crystal	space group	method	result
Ba2SrPt2	C2/m, monoclinic	r2SCAN meta-GGA	colour CIELAB (L*) 66; colour CIELAB (a*) -1; colour CIELAB (b*) -1; colour CIELAB (C*) 1
AgSn5As4	I4/mmm, tetragonal	r2SCAN meta-GGA	colour CIELAB (L*) 89; colour CIELAB (a*) -1; colour CIELAB (b*) -2; colour CIELAB (C*) 2
TlNi2S2	I4/mmm, tetragonal	r2SCAN meta-GGA	colour CIELAB (L*) 66; colour CIELAB (a*) -12; colour CIELAB (C*) 14
UCuAsN	P4/nmm, tetragonal	r2SCAN meta-GGA	colour CIELAB (L*) 77; colour CIELAB (a*) 3; colour CIELAB (b*) 8; colour CIELAB (C*) 9
Sr3Pt4In2	C2/m, monoclinic	r2SCAN meta-GGA	colour CIELAB (L*) 76; colour CIELAB (a*) -1; colour CIELAB (b*) 8; colour CIELAB (C*) 8
La4RuSn2	C2/m, monoclinic	r2SCAN meta-GGA	colour CIELAB (L*) 76; colour CIELAB (a*) 1; colour CIELAB (b*) -3; colour CIELAB (C*) 3
Zr8Ag	I4/mmm, tetragonal	r2SCAN meta-GGA	colour CIELAB (L*) 79; colour CIELAB (a*) 2; colour CIELAB (b*) 1; colour CIELAB (C*) 3
La4Ni3Sn	Pmm2, orthorhombic	r2SCAN meta-GGA	colour CIELAB (L*) 77; colour CIELAB (a*) 1; colour CIELAB (b*) 0.00; colour CIELAB (C*) 1
Li5Hg4Pb	P4/mmm, tetragonal	r2SCAN meta-GGA	colour CIELAB (L*) 91; colour CIELAB (a*) 2; colour CIELAB (b*) -2; colour CIELAB (C*) 3
Zr2PdSi2	C2/m	r2SCAN meta-GGA	colour CIELAB (L*) 76; colour CIELAB (a*) 0.00; colour CIELAB (b*) 5; colour CIELAB (C*) 5
LaNi6Al6	Immm	r2SCAN meta-GGA	colour CIELAB (L*) 77; colour CIELAB (a*) 4; colour CIELAB (b*) 4; colour CIELAB (C*) 6
AgZn4Al2	R-3m, rhombohedral	r2SCAN meta-GGA	colour CIELAB (L*) 96; colour CIELAB (a*) 0.00; colour CIELAB (b*) -1; colour CIELAB (C*) 1
Ti5Pd5Pt2	C2/m	r2SCAN meta-GGA	colour CIELAB (L*) 78; colour CIELAB (a*) 1; colour CIELAB (b*) -1; colour CIELAB (C*) 1
CuNiSe3	C2/m, monoclinic	r2SCAN meta-GGA	colour CIELAB (L*) 82; colour CIELAB (a*) 0.00; colour CIELAB (b*) 2; colour CIELAB (C*) 3
SrAgIn2	R3m, rhombohedral	r2SCAN meta-GGA	colour CIELAB (L*) 76; colour CIELAB (a*) 3; colour CIELAB (b*) 1; colour CIELAB (C*) 3
La3Mg2Ag3	P6_3/mcm, hexagonal	r2SCAN meta-GGA	colour CIELAB (L*) 82; colour CIELAB (a*) 3; colour CIELAB (b*) 7; colour CIELAB (C*) 8
Ca2Cu2Al	Immm, orthorhombic	r2SCAN meta-GGA	colour CIELAB (L*) 88; colour CIELAB (a*) 0.00; colour CIELAB (b*) 6; colour CIELAB (C*) 6
Y3Zn3Si2	Cmcm, orthorhombic	r2SCAN meta-GGA	colour CIELAB (L*) 75; colour CIELAB (a*) 0.00; colour CIELAB (b*) 8; colour CIELAB (C*) 8
YMg3Zn8	R3m, rhombohedral	r2SCAN meta-GGA	colour CIELAB (L*) 88; colour CIELAB (a*) -1; colour CIELAB (b*) -2; colour CIELAB (C*) 2
hcp Tl	-	r2SCAN meta-GGA	colour CIELAB (L*) 91; colour CIELAB (a*) 1; colour CIELAB (b*) -3; colour CIELAB (C*) 3
Sc2MgGeC	P4/mmm	r2SCAN meta-GGA	colour CIELAB (L*) 75; colour CIELAB (a*) -1; colour CIELAB (b*) -1; colour CIELAB (C*) 1
Sc2Ni3B6	Cmmm, orthorhombic	r2SCAN meta-GGA	colour CIELAB (L*) 78; colour CIELAB (a*) 1; colour CIELAB (b*) 4; colour CIELAB (C*) 4
La2Pd4Zn3Ge	P-4m2, tetragonal	r2SCAN meta-GGA	colour CIELAB (L*) 80; colour CIELAB (a*) -2; colour CIELAB (b*) 13; colour CIELAB (C*) 13
MgAg2Zn	P4/mmm, tetragonal	r2SCAN meta-GGA	colour CIELAB (L*) 89; colour CIELAB (a*) -4; colour CIELAB (b*) 4; colour CIELAB (C*) 6